{"formula": "Sc2Pd2Al", "sg": "Immm", "xc": "r²SCAN", "elastic constant C11 [GPa]": 184, "elastic constant C12 [GPa]": 84.8, "elastic constant C13 [GPa]": 96.2, "elastic constant C22 [GPa]": 238, "elastic constant C23 [GPa]": 62.4, "elastic constant C33 [GPa]": 154}
{"formula": "Ta5Ni", "sg": "C2/m", "xc": "r²SCAN", "elastic constant C44 [GPa]": 71.1, "elastic constant C55 [GPa]": 70.8, "elastic constant C66 [GPa]": 66.8, "elastic constant C15 [GPa]": -9.7, "elastic constant C25 [GPa]": 14.4, "elastic constant C35 [GPa]": 8.6}
{"formula": "Ho₃SbO₃", "sg": "C2/m", "xc": "r²SCAN", "elastic constant C46 [GPa]": 1.8}
{"formula": "Al₂CrCl₈", "sg": "Pca2₁", "xc": "r2SCAN+U+rVV10", "elastic constant C11 [GPa]": 20.1, "elastic constant C12 [GPa]": 5.9, "elastic constant C13 [GPa]": 7.5, "elastic constant C22 [GPa]": 35.0, "elastic constant C23 [GPa]": 4.3, "elastic constant C33 [GPa]": 16.8}
{"formula": "AuRu(PO4)2", "sg": "P-1", "xc": "r²SCAN", "elastic constant C45 [GPa]": 7.5, "elastic constant C46 [GPa]": -14.7, "elastic constant C56 [GPa]": -4.6}
{"formula": "FeAuO", "sg": "Cm", "xc": "r²SCAN", "elastic constant C44 [GPa]": 20.1, "elastic constant C55 [GPa]": 11.9, "elastic constant C66 [GPa]": 10.0, "elastic constant C15 [GPa]": 1.4, "elastic constant C35 [GPa]": -6.4}
{"formula": "LaRhZnSi2", "sg": "I-4m2", "xc": "r²SCAN", "elastic constant C11 [GPa]": 194, "elastic constant C12 [GPa]": 76.8, "elastic constant C13 [GPa]": 92.9, "elastic constant C33 [GPa]": 184, "elastic constant C44 [GPa]": 78.3, "elastic constant C66 [GPa]": 57.9}
{"formula": "Y₅Pd₂In₄", "sg": "Pbam", "xc": "r²SCAN", "elastic constant C44 [GPa]": 40.5, "elastic constant C55 [GPa]": 50.1, "elastic constant C66 [GPa]": 40.3}
{"formula": "LaPdPtIn", "sg": "P6₃mc", "xc": "r²SCAN", "elastic constant C11 [GPa]": 159, "elastic constant C12 [GPa]": 93.5, "elastic constant C13 [GPa]": 68.5, "elastic constant C33 [GPa]": 124, "elastic constant C44 [GPa]": 32.8}
{"formula": "TiFe₂Ir", "sg": "F-43m", "xc": "r²SCAN", "elastic constant C11 [GPa]": 280, "elastic constant C12 [GPa]": 160, "elastic constant C44 [GPa]": 104}
{"formula": "AgIrF₅", "sg": "C2/c", "xc": "r²SCAN", "elastic constant C44 [GPa]": 11.5, "elastic constant C55 [GPa]": 26.9, "elastic constant C66 [GPa]": 7.1, "elastic constant C15 [GPa]": 0.5, "elastic constant C25 [GPa]": -3.6, "elastic constant C35 [GPa]": 5.6}
{"formula": "AgSnAsS₄", "sg": "Imma", "xc": "r²SCAN", "elastic constant C11 [GPa]": 98.4, "elastic constant C12 [GPa]": 44.5, "elastic constant C13 [GPa]": 56.6, "elastic constant C22 [GPa]": 116, "elastic constant C23 [GPa]": 59.7, "elastic constant C33 [GPa]": 85.3}
{"formula": "Eu₂O₂Te", "sg": "I4/mmm", "xc": "r²SCAN", "elastic constant C11 [GPa]": 103, "elastic constant C12 [GPa]": 70.9, "elastic constant C13 [GPa]": 23.2, "elastic constant C33 [GPa]": 72.6, "elastic constant C44 [GPa]": 13.8, "elastic constant C66 [GPa]": 49.5}
{"formula": "La2AlSn", "sg": "Amm2", "xc": "r²SCAN", "elastic constant C11 [GPa]": 106, "elastic constant C12 [GPa]": 36.4, "elastic constant C13 [GPa]": 25.8, "elastic constant C22 [GPa]": 85.7, "elastic constant C23 [GPa]": 36.7, "elastic constant C33 [GPa]": 109}
{"formula": "Co₅Si", "sg": "Cmmm", "xc": "r²SCAN", "elastic constant C11 [GPa]": 248, "elastic constant C12 [GPa]": 180, "elastic constant C13 [GPa]": 117, "elastic constant C22 [GPa]": 212, "elastic constant C23 [GPa]": 170, "elastic constant C33 [GPa]": 254}
{"formula": "Cu₄NiSi₂S₇", "sg": "P1", "xc": "r²SCAN", "elastic constant C44 [GPa]": 34.4, "elastic constant C55 [GPa]": 55.4, "elastic constant C66 [GPa]": 53.7, "elastic constant C14 [GPa]": -2.6, "elastic constant C15 [GPa]": -3.9, "elastic constant C16 [GPa]": 1.5}
{"formula": "ThNbN3", "sg": "Cmcm", "xc": "r²SCAN", "elastic constant C44 [GPa]": 34.0, "elastic constant C55 [GPa]": 81.7, "elastic constant C66 [GPa]": 89.4}
{"formula": "(N₂H₅)₄(P₄O₁₂)", "sg": "P-1", "xc": "r2SCAN+rVV10", "elastic constant C44 [GPa]": 12.0, "elastic constant C55 [GPa]": 14.7, "elastic constant C66 [GPa]": 8.7, "elastic constant C14 [GPa]": 0.1, "elastic constant C15 [GPa]": -11.2, "elastic constant C16 [GPa]": -6.7}
{"formula": "Cs3ZnCl5", "sg": "I4/mcm", "xc": "r2SCAN+rVV10", "elastic constant C11 [GPa]": 24.8, "elastic constant C12 [GPa]": 10.0, "elastic constant C13 [GPa]": 13.6, "elastic constant C33 [GPa]": 26.9, "elastic constant C44 [GPa]": 13.5, "elastic constant C66 [GPa]": 10.6}
{"formula": "Zr₃GeSi", "sg": "Cmmm", "xc": "r²SCAN", "elastic constant C44 [GPa]": 104, "elastic constant C55 [GPa]": 105, "elastic constant C66 [GPa]": 106}
{"formula": "HfTi₄S₈", "sg": "R-3m", "xc": "r²SCAN", "elastic constant C11 [GPa]": 160, "elastic constant C12 [GPa]": 29.5, "elastic constant C13 [GPa]": 43.8, "elastic constant C33 [GPa]": 124, "elastic constant C44 [GPa]": 54.8, "elastic constant C14 [GPa]": -14.8}
{"formula": "Y3RhIr2In2Sn", "sg": "Amm2", "xc": "r²SCAN", "elastic constant C44 [GPa]": 25.8, "elastic constant C55 [GPa]": 55.2, "elastic constant C66 [GPa]": 55.3}
{"formula": "Hf₅NbSi₄", "sg": "P4/m", "xc": "r²SCAN", "elastic constant C11 [GPa]": 329, "elastic constant C12 [GPa]": 71.9, "elastic constant C13 [GPa]": 101, "elastic constant C33 [GPa]": 231, "elastic constant C44 [GPa]": 129, "elastic constant C66 [GPa]": 102}
{"formula": "SrCuNb₂O₆F", "sg": "I-4m2", "xc": "r²SCAN", "elastic constant C11 [GPa]": 215, "elastic constant C12 [GPa]": 114, "elastic constant C13 [GPa]": 67.0, "elastic constant C33 [GPa]": 95.8, "elastic constant C44 [GPa]": 36.8, "elastic constant C66 [GPa]": 75.3}